Calculated properties

## AuAg (R3̄m, No. 166)
vdW-DF3-opt1 results
cell volume V (hexagonal axes, Z = 3): 101.8 Å³

## PbScS₂ (R3̄m, No. 166)
DFT-r2SCAN results
cell volume V (hexagonal axes): 299.8 Å³
number of formula units Z: 3

## brunogeierite (Fe₂GeO₄)
r²SCAN+rVV10 results
cell volume V (Z = 8): 584.1 Å³

## In₅S₅Cl (P2₁/m, No. 11)
DFT-PBE results
cell volume V (Z = 2): 554.1 Å³
volume per atom: 25.18 Å³

## AgInTe₂ (P4̄m2, No. 115)
PET-OMat-S (machine-learned potential) results
cell volume V (Z = 1): 140.1 Å³

## Ag₂O (P4₂/mnm, No. 136)
MACE-MPA-0 (machine-learned potential) results
cell volume V: 99.99 Å³
number of formula units Z: 2
volume per atom: 16.67 Å³

## Cs₂AgSbCl₆ double perovskite (Fm3̄m, No. 225)
WC results
cell volume V (40 atoms): 1170 Å³

## Heusler LiPd₂Ge (Fm3̄m, No. 225)
HSE06+D3 results
cell volume V (16 atoms): 206.1 Å³

## Ti₃MoSi₄ (Pmmm, No. 47)
DFT-PBEsol results
cell volume V: 113.0 Å³
number of atoms in the cell: 8

## ScNaInHg (P4/nmm, No. 129)
PET-OMat-S (machine-learned potential) results
cell volume V (Z = 2): 186.2 Å³

## Sr2ZrTiO6 (I4/m)
SevenNet-0 (machine-learned potential) results
cell volume V: 266.1 Å³
number of atoms in the cell: 20

## ordered Cd₀.₇₅Zn₀.₂₅Se₀.₅Te₀.₅ (R3m, No. 160)
rVV10 results
cell volume V (hexagonal axes, 24 atoms): 757.7 Å³

## Cs2RbCuWSeS4 (P21/m)
r²SCAN+rVV10 results
cell volume V (Z = 2): 664.0 Å³

## Ti₄CuN₂ (Cmcm, No. 63)
DFT-r2SCAN results
cell volume V: 336.0 Å³
number of atoms in the cell: 28

## NaTi2O4 (Imma)
DFT-r2SCAN results
cell volume V (Z = 4): 315.3 Å³

## Ni₂SbAs (P6̄m2, No. 187)
MACE-MPA-0 (machine-learned potential) results
cell volume V: 64.64 Å³
number of formula units Z: 1

## ordered In₀.₅Al₀.₁₂₅Ga₀.₃₇₅As₀.₅Sb₀.₅ (R3m, No. 160)
DFT-PBE results
cell volume V (hexagonal axes): 1432 Å³
number of atoms in the cell: 48

## LuSc₃Mn₄Si₄ (Pm, No. 6)
r²SCAN+rVV10 results
cell volume V: 201.0 Å³
number of formula units Z: 1
volume per atom: 16.75 Å³

## La2TiGeO7 (Cmc21)
DFT-PBEsol results
cell volume V (Z = 4): 538.7 Å³
volume per atom: 12.24 Å³

## berlinite-type GaPO₄
CHGNet 0.3.0 (machine-learned potential) results
cell volume V (Z = 3): 250.0 Å³
volume per atom: 13.89 Å³

## ordered LiTa₀.₅Nb₀.₅O₃ (C2, No. 5)
WC results
cell volume V (20 atoms): 238.4 Å³

## Au₂HgSiS₃Te (Cm, No. 8)
B3PW91 results
cell volume V (16 atoms): 432.7 Å³
volume per atom: 27.04 Å³

## Nd₆TbSe₈ (Fm3̄m, No. 225)
DFT-r2SCAN results
cell volume V (Z = 4): 1681 Å³

## Y₂Sc₂GaN₅ (Immm, No. 71)
PET-OMAD-S (machine-learned potential) results
cell volume V (Z = 2): 244.8 Å³

## Al₂VO₅ (C2/c, No. 15)
DFT-r2SCAN results
cell volume V (32 atoms): 293.4 Å³

## SrYNi₄ (F4̄3m, No. 216)
DFT-r2SCAN results
cell volume V (24 atoms): 377.8 Å³
volume per atom: 15.74 Å³

## FeV₂TeSe₅ (Cm, No. 8)
rVV10 results
cell volume V: 389.2 Å³
number of atoms in the cell: 18
volume per atom: 21.62 Å³

## Hf3ZrO8 (P-42m)
PET-MAD-S 1.6 (machine-learned potential) results
cell volume V (12 atoms): 134.0 Å³

## NaAsTe2 (R3m)
PBEsol+D3(BJ) results
cell volume V (hexagonal axes, Z = 3): 328.3 Å³
volume per atom: 27.36 Å³

## YScTaNbO₈ (P2, No. 3)
DFT-r2SCAN results
cell volume V (12 atoms): 146.0 Å³

## Ta₂RhNiCu₂Al₂ (P4̄m2, No. 115)
r²SCAN+rVV10 results
cell volume V: 110.6 Å³
number of atoms in the cell: 8
volume per atom: 13.82 Å³

## Zr₃Si₃N₈ (R3, No. 146)
PET-OMAD-S (machine-learned potential) results
cell volume V (hexagonal axes, Z = 3): 487.4 Å³